First-principles data

Task: estimate the DFT-r2SCAN result for AuSrO2 (Pmma, #51).
Answer: average atomic basin volume of strontium from Bader analysis 16.2 Å^3, average atomic basin volume of gold from Bader analysis 20.2 Å^3 and average atomic basin volume of oxygen from Bader analysis 12.8 Å^3

Task: estimate the DFT-r2SCAN result for Pd2IrTi3 (P4/mmm, #123).
Answer: AFM ordering temperature (TN) 125 K, magnetic transition temperature (MFA) 310 K, paramagnetic Curie–Weiss temperature 240 K and magnon energy bandwidth 517 meV

Task: estimate the DFT-HSE06 result for MoZnKF6 (Imma, #74).
Answer: largest absolute integrated magnetization in any Mo atomic sphere 1.74 μB

Q: What does DFT-r2SCAN give for AlThLiSi2 (I-4m2, #119)?
A: The imaginary dielectric function ε2 (interband only) at 0.5 eV is 55, the imaginary dielectric function ε2 (interband only) at 0.75 eV is 44, the imaginary dielectric function ε2 (interband only) at 1 eV is 38, the imaginary dielectric function ε2 (interband only) at 1.25 eV is 32, the imaginary dielectric function ε2 (interband only) at 1.5 eV is 27 and the imaginary dielectric function ε2 (interband only) at 2 eV is 20.

Task: estimate the DFT-r2SCAN result for InCa4Ge4 (C2/c, #15).
Answer: elastic stiffness constant C46 0.6 GPa

Q: What does DFT-HSE06 give for GaNd4SbS9 (Aea2, #41) (remark: 4f levels left out)?
A: The calculated bandgap energy is 3.04 eV.

Task: estimate the r2SCAN + spin-orbit coupling result for free holes in ordered CuIn0.5Al0.5Se0.5S1.5 (P1, #1) (remark: The undoped crystal's own electrons and holes change the coefficient by 10 μV/K or more up to 10¹⁸ per cm³ at 900 K, and the second set's often at heavier doping and lower temperature too. Those values hang on the gap, and on giving electrons and holes the same relaxation time. r2SCAN usually makes a gap too narrow. HSE06 gives these bands a gap of 1.87 eV).
Answer: Seebeck coefficient α for a doping density of 1e+18/cm³ at 600 K 718 uV/K, Seebeck coefficient α for a doping density of 1e+19/cm³ at 600 K 521 uV/K, Seebeck coefficient α for a doping density of 1e+20/cm³ at 600 K 328 uV/K and Seebeck coefficient α for a doping density of 1e+21/cm³ at 600 K 164 uV/K

Q: What does DFT-r2SCAN give for Nb3Mn8Ir (P3m1)?
A: The electronic DOS at the Fermi energy is 0.71 per eV per atom.